DFT results

Mg2La8In in C2/m was studied in DFT-PBEsol, where its unit cell volume (22 atoms) equals 707.1 Å³. BaNi in P63/mmc, #194 was studied in HSE03, where its unit cell volume equals 109.7 Å³ and its number of formula units Z equals 2. Within DFT-HSE06, Cd3HgSSeTe2 in Amm2, #38 is found to have a unit cell volume of 499.3 Å³, a number of atoms in the cell of 16 and a volume per atom of 31.21 Å³. Within PBE+D3, Mn3Al2Si3O12 in Ia-3d, #230 (remark: D3 may have made this false) is found to have a unit cell volume of 1576 Å³, a number of formula units Z of 8 and a volume per atom of 9.850 Å³. Within DFT-PBEsol, Mn2RuPtP2 in Pmn21 is found to have a unit cell volume of 156.8 Å³ and a number of atoms in the cell of 12. Within SG4, MgCdCu2 in Fm-3m, #225 is found to have a unit cell volume of 242.5 Å³, a number of formula units Z of 4 and a volume per atom of 15.16 Å³. cubic perovskite PbMoO3 in Pm-3m, #221 was studied in DFT-PBEsol, where its unit cell volume (Z = 1) equals 62.74 Å³ and its volume per atom equals 12.55 Å³. Within r²SCAN+rVV10, antifluorite rubidium monoxide in Fm-3m, #225 is found to have a unit cell volume of 299.6 Å³, a number of atoms in the cell of 12 and a volume per atom of 24.97 Å³.